Computed values

- Zn₂OS in #122: DFT-r2SCAN volume of the conventional unit cell 243.4 Å³, number of atoms in the cell 16
- RhPt in #123: DFT (LDA) volume of the conventional unit cell (Z = 1) 28.03 Å³, volume per atom 14.01 Å³
- Nb2VN3 in C2/m: DFT-PBEsol volume of the conventional unit cell 236.5 Å³, number of formula units Z 4, volume per atom 9.856 Å³
- B₂NP in #187: r²SCAN+rVV10 volume of the conventional unit cell 52.69 Å³, number of formula units Z 1
- Sb₄Te₄SeS in #10: rVV10 volume of the conventional unit cell (10 atoms) 315.9 Å³
- GeSiO4 in P63: DFT-PBEsol volume of the conventional unit cell 198.6 Å³, number of formula units Z 2, volume per atom 16.55 Å³
- ω-Nb in P6/mmm: DFT-PBE volume of the conventional unit cell (3 atoms) 55.46 Å³, volume per atom 18.49 Å³
- Hf₄S in #13: DFT-r2SCAN volume of the conventional unit cell 211.4 Å³, number of formula units Z 2
- vanadium(II) oxide in #57: r²SCAN+U volume of the conventional unit cell 79.76 Å³, number of formula units Z 4
- Hg₂Cd₄SeSTe₄ in #5: DFT-r2SCAN volume of the conventional unit cell 781.7 Å³, number of atoms in the cell 24
- Ta₅HfC₃Ge₃ in #156: MACE-MPA-0 (machine-learned potential) volume of the conventional unit cell 207.9 Å³, number of atoms in the cell 12
- LiBeSb in P63mc: r²SCAN+rVV10 volume of the conventional unit cell (12 atoms) 201.5 Å³
- HfAsP in #129: SevenNet-l3i5 (machine-learned potential) volume of the conventional unit cell (6 atoms) 102.8 Å³
- Ga₄HgAs₄Se in #160: PET-MAD-S 1.6 (machine-learned potential) volume of the conventional unit cell (hexagonal axes) 719.3 Å³, number of formula units Z 3, volume per atom 23.98 Å³
- GeSi5N8 in F-43m: DFT-PBEsol volume of the conventional unit cell 478.4 Å³, number of atoms in the cell 56, volume per atom 8.543 Å³
- MnB₂O₄ in #15: r²SCAN+U volume of the conventional unit cell (Z = 4) 236.3 Å³
- stannite-type CdCu₂SiTe₄: DFT-HSE06 volume of the conventional unit cell 452.3 Å³, number of atoms in the cell 16
- Ga₃FeHf₃Ge₂ in #189: DFT-r2SCAN volume of the conventional unit cell (9 atoms) 148.8 Å³
- Sn2BiSbSe5 in Cm: DFT-r2SCAN volume of the conventional unit cell (18 atoms) 530.3 Å³
- AlZr₃C₄ in #221: DFT-r2SCAN volume of the conventional unit cell 99.76 Å³, number of formula units Z 1, volume per atom 12.47 Å³
- dipotassium manganate in #62: r²SCAN+U volume of the conventional unit cell (Z = 4) 457.2 Å³
- ZnZrO3 in Pnma: DFT-r2SCAN volume of the conventional unit cell 229.1 Å³, number of atoms in the cell 20
- NiTaGe in #189: DFT-PBEsol volume of the conventional unit cell 125.6 Å³, number of atoms in the cell 9
- Ag₂Ge₂RuS₅ in #9: r²SCAN+rVV10 volume of the conventional unit cell (40 atoms) 770.8 Å³
- Ca3AsSb in Pmm2: LAK volume of the conventional unit cell (Z = 1) 185.7 Å³
- CaMgYWO6 in Cm: SevenNet-0 (machine-learned potential) volume of the conventional unit cell (Z = 2) 260.6 Å³
- Pt₂HfBa in #38: DFT (LDA) volume of the conventional unit cell 195.9 Å³, number of formula units Z 2
- G-phase Ni₁₆Ta₆Si₇: DFT-PBE volume of the conventional unit cell (Z = 4) 1415 Å³
- AgAsSe in Pnma: DFT-r2SCAN volume of the conventional unit cell (Z = 4) 307.0 Å³
- AuTaCl7 in P1: r²SCAN+D4 volume of the conventional unit cell (Z = 2) 501.7 Å³, volume per atom 27.87 Å³
- cubic LaCoO3 in Pm-3m: DFT-r2SCAN volume of the conventional unit cell 55.43 Å³, number of atoms in the cell 5, volume per atom 11.09 Å³
- HfGeSi₂O₈ in #143: DFT-r2SCAN volume of the conventional unit cell (12 atoms) 223.3 Å³